When GdPd in Cmcm is calculated with rev-vdW-DF2, the spin contribution to the Gd magnetic moment is 6.96 μB.